Computed values

Compound & Symmetry & Theory & Lowest optical phonon frequency at Γ (imaginary shown as negative) [cm⁻¹] \\
\hline
Sr2ZrRuO6 & Fm-3m, No. 225 & MACE-MPA-0 (machine-learned potential) & -129.8 \\